With HSE06+SOC, we obtain for hole transport in weberite-type La₃NbO₇ (No. 62) a thermopower at room temperature for a doping level of 1e+18 cm⁻³ of 640 μV/K, a thermopower at room temperature for a doping level of 1e+19 cm⁻³ of 442 μV/K, a thermopower at room temperature for a doping level of 1e+20 cm⁻³ of 247 μV/K and a thermopower at room temperature for a doping level of 1e+21 cm⁻³ of 81 μV/K.
Calculations on the hafnium vanadium titanium sulfide HfVTi₃S₁₀ (No. 156) with rev-vdW-DF2 (remark: doubtful: the average over energy may be far from the value at the Fermi level itself, and can even change the other way) yield an electronic density of states near the Fermi level (within about 0.4 eV) of 0.337 states/eV per atom.
Calculations on Pb₆GeO₈ (No. 216) (bands: hse06, direction: fastest, kelvin: 300, field: 100, length: 50) with ensemble Monte Carlo (on r²SCAN's valleys corrected by HSE06) (remark: with imaginary phonons left out) yield a maximum electron drift velocity of 0.95 10⁷ cm/s, an electric field to reach 90% of the maximum electron drift velocity of 280 kV/cm, a drift velocity of electrons in an electric field of 100 kV/cm of 0.51 10⁷ cm/s, an average carrier energy for electrons under a 100 kV/cm applied field of 0.055 eV, an electron v_avg from x = 0 to 50 nm under an applied field of 100 kV/cm of 0.50 10⁷ cm/s and an electron drift mobility in the field direction from Monte Carlo simulation of 66 cm²/Vs.
Calculations on the (130) surface of HfSe3 (Cmcm) (ending in Se over Se (out of HfSe), Hf (out of HfSe), Se and Se, from the bulk band edges) with r²SCAN+rVV10 yield a surface electron affinity χ of 4.9 eV.